Computed values

When tetragonal V₃HfCN₃ [P4mm, no. 99] is calculated with GGA-PBEsol, the lowest optical phonon at the zone centre (negative if imaginary) is 96.22 cm⁻¹.
When trigonal ScInAlN₃ [P3m1, no. 156] is calculated with GGA-PBEsol, the lowest optical phonon at the zone centre (negative if imaginary) is 131.9 cm⁻¹, the mean electronic relative permittivity is 8.224, the mean lattice thermal conductivity at 300 K is 9.008 W/(m K), the lattice thermal conductivity across the c axis at 300 K is 9.698 W/(m K), the lattice thermal conductivity along the c axis at 300 K is 7.627 W/(m K) and the mean lattice thermal conductivity at 300 K with a single isotope of each element is 9.013 W/(m K).
When alpha-thallium is calculated with AM05, the lowest optical phonon at the zone centre (negative if imaginary) is 31.57 cm⁻¹.
We ran PBE+D3(BJ) on trigonal Ga₄TeSeS₂ [P3m1, no. 156] (biaxial ε∥ = -3.6%, (0001) plane) and found that its lowest optical phonon at the zone centre (negative if imaginary) is 21.47 cm⁻¹.
When gamma-titanium aluminide (biaxial ε∥ = +1.5%, (001) plane) is calculated with GGA-PBEsol, the lowest optical phonon at the zone centre (negative if imaginary) is 274.6 cm⁻¹, the resistivity from phonons at 300 K (in the basal plane) is 17.16 μΩ cm, the resistivity from phonons at 300 K (along c) is 28.56 μΩ cm, the electron-phonon coupling constant λ is 0.443 and the electrons' mean free path at 300 K is 5.073 nm. Measurements on unstrained TiAl (phase not stated) find a resistivity of 48.5 μΩ cm (fused sample).
We ran MACE-MPA-0 (machine-learned potential) on beta-quartz silica (biaxial ε∥ = -3%, (101̄0) plane) and found that its lowest optical phonon at the zone centre (negative if imaginary) is -113.2 cm⁻¹.
When rhombohedral Ge₃C [R3m, no. 160] is calculated with PET-OMat-S (machine-learned potential), the lowest optical phonon at the zone centre (negative if imaginary) is 86.73 cm⁻¹.
When tetragonal SnSiO₄ [I4̄, no. 82] (-2.4% axial strain in the [001] direction) is calculated with GGA-PBEsol, the lowest optical phonon at the zone centre (negative if imaginary) is 121.6 cm⁻¹.
When trigonal In₂GaN₃ [P3̄m1, no. 164] (biaxial ε∥ = +3%, (0001) plane) is calculated with MACE-MPA-0 (machine-learned potential), the lowest optical phonon at the zone centre (negative if imaginary) is -70.65 cm⁻¹.
When rhombohedral HfWMoC₂ [R3m, no. 160] is calculated with PET-MAD-S 1.6 (machine-learned potential), the lowest optical phonon at the zone centre (negative if imaginary) is 90.25 cm⁻¹.
We ran GGA-PBE on beta-lithium aluminide [Fd3̄m, no. 227] and found that its lowest optical phonon at the zone centre (negative if imaginary) is 275.9 cm⁻¹.
When FeAu2Ni4 [R-3m] is calculated with EAM (force field), the lowest optical phonon at the zone centre (negative if imaginary) is 33.60 cm⁻¹.
We ran PET-OMAD-S (machine-learned potential) on tetragonal InAl₃Sb₂As₂ [P4̄m2, no. 115] and found that its lowest optical phonon at the zone centre (negative if imaginary) is 53.19 cm⁻¹, its mean lattice thermal conductivity at 300 K is 18.48 W/(m K), its lattice thermal conductivity across the c axis at 300 K is 20.04 W/(m K), its lattice thermal conductivity along the c axis at 300 K is 15.38 W/(m K) and its mean lattice thermal conductivity at 300 K with a single isotope of each element is 18.64 W/(m K).
When hcp yttrium [P6₃/mmc, no. 194] (biaxial ε∥ = +1%, (0001) plane) is calculated with AM05, the lowest optical phonon at the zone centre (negative if imaginary) is 92.79 cm⁻¹.
When Co2P [Fm-3m] is calculated with GGA-PBEsol, the lowest optical phonon at the zone centre (negative if imaginary) is 308.9 cm⁻¹, the electron-phonon coupling constant λ is 0.160 and the electrons' mean free path at 300 K is 17.29 nm.
We ran SevenNet-l3i5 (machine-learned potential) on cubic HfCoSi [F4̄3m, no. 216] and found that its lowest optical phonon at the zone centre (negative if imaginary) is 200.3 cm⁻¹.